Calculations on Ti2W5 (R-3m) with DFT-PBEsol yield a lowest optical phonon at the zone centre (negative if imaginary) of 124.3 cm⁻¹, a resistivity from phonons at 300 K (in the basal plane) of 11.02 μΩ cm, a resistivity from phonons at 300 K (along c) of 11.97 μΩ cm, an electron-phonon coupling constant λ of 0.350 and an electrons' mean free path at 300 K of 7.789 nm.
Calculations on H at an interstitial site in CaBi2O4 (C2/m, No. 12) with DD-RSH-CAM (remark: further charges may be stable) yield a transition level above valence band (+1/0) of 3.70 eV and a transition level below conduction band (+1/0) of 0.09 eV.
With DFT-r2SCAN, we obtain for B-site C in Ta2Co6B (Fm-3m, No. 225) (1 in every 4 substituted) a lattice constant a of 7.346 Å, a mean distance from the doped site to its 6 nearest neighbours of 1.860 Å and a change in volume per atom of -0.191 %.
Calculations on the interface between Tl(0001) and A-type sesquioxide-type La2O3(0001) with r²SCAN+rVV10 (remark: this method failed a lab check: a work of adhesion's change between two substrates) yield a work of separation of 0.48 J/m², a work of adhesion (at most twice the metal's surface energy) of 0.48 J/m² and a contact angle of 89 degrees.
With DFT-r2SCAN, we obtain for CuGe12Si16P3 (P1, No. 1) a shear modulus of 61.8 GPa, a Young's modulus of 149 GPa, a Poisson ratio of 0.21, a density of 3.71 g/cm³, a hydrostatic bulk modulus of 85.8 GPa and a universal anisotropy index of 0.28.
With r²SCAN+U, we obtain for Gd5V2O12 (C2, No. 5) (T = 600 K) a lattice thermal conductivity within one 100 nm grain (a) of 2.8 W/(m K), a lattice thermal conductivity within one 100 nm grain (b) of 2.9 W/(m K) and a lattice thermal conductivity within one 100 nm grain (c) of 2.2 W/(m K).
Calculations on O-site S in MoO3 (Pna21, No. 33) (at (0.2, 0.29, 0.46), Wyckoff 4a) with r²SCAN with HSE06 band edges (remark: further charges may be stable) yield a transition level above valence band (+4/+2) of 2.37 eV, a transition level below conduction band (+4/+2) of 0.71 eV, a transition level above valence band (+2/0) of 2.46 eV and a transition level below conduction band (+2/0) of 0.62 eV.
Calculations on BaO4Br2 (Ccce) with rVV10 yield a formation energy of -1.04 eV per atom.
With DFT-r2SCAN, we obtain for Nb5Mo (P4/mmm, No. 123) a formation energy of -0.04 eV per atom.
Calculations on Sr4Au3Ge (Pmm2, No. 25) with DFT-r2SCAN yield a reflectance (450 nm) of 36 %, a reflectance (550 nm) of 40 %, a reflectance (633 nm) of 47 % and a reflectance (650 nm) of 48 %.
With r²SCAN+rVV10 shifted to the HSE06 gap, we obtain for K2AgTaS4 (Fddd, No. 70) a refractive index at 589 nm (along a) of 2.32, a refractive index at 589 nm (along b) of 2.24 and a refractive index at 589 nm (along c) of 2.19.
With r²SCAN+SOC, we obtain for ordered La2GeS0.5Se0.5 (Imma, No. 74) (Imma configuration, 62% heteroatomic pairs) (remark: doubtful) a density of states within about 0.4 eV of the Fermi level of 0.332 states/eV per atom.